DFT results

[HSE06] amorphous Ga2O3, Mo on Ga's site (remark: this method missed its lab check; a learned potential made the glass): standard deviation over sites of the vertical charge transition level above the VBM, charge +3 to +2 = 0.33 eV, standard deviation over sites of the vertical charge transition level above the VBM, charge +2 to +3 = 0.32 eV, standard deviation over sites of the vertical charge transition level above the VBM, charge +1 to +2 = 0.14 eV, standard deviation over sites of the vertical charge transition level above the VBM, charge 0 to +1 = 0.29 eV, standard deviation over sites of the vertical charge transition level above the VBM, charge -1 to 0 = 0.37 eV
[HSE06] a-W25O75 (at.%), substitutional cerium impurity at the tungsten site (CeW) (remark: this method missed its lab check; a learned potential made the glass; only 2 of 6 sites gave a value): standard deviation over sites of the vertical charge transition level above the VBM, charge -1 to 0 = 0.29 eV
[HSE06] amorphous La2O3, interstitial O (remark: this method missed its lab check; a learned potential made the glass): standard deviation over sites of the vertical charge transition level above the VBM, charge +1 to 0 = 0.38 eV, standard deviation over sites of the vertical charge transition level above the VBM, charge -1 to -2 = 0.26 eV
[HSE06] a-Hf16.67Si16.67O66.67 (at.%), substitutional gallium impurity at the silicon site (GaSi) (remark: this method missed its lab check; a learned potential made the glass; only 3 of 6 sites gave a value): standard deviation over sites of the vertical charge transition level above the VBM, charge -2 to -1 = 0.53 eV
[HSE06] a-Zr33.33O66.67 (at.%), titanium interstitial (Ti_i) (remark: this method missed its lab check; a learned potential made the glass; only 2 of 6 sites gave a value): standard deviation over sites of the vertical charge transition level above the VBM, charge 0 to +1 = 0.16 eV
[HSE06] a-Hf33.33O66.67 (at.%), substitutional cadmium impurity at the hafnium site (CdHf) (remark: this method missed its lab check; a learned potential made the glass; only 3 of 6 sites gave a value): standard deviation over sites of the vertical charge transition level above the VBM, charge -2 to -1 = 0.09 eV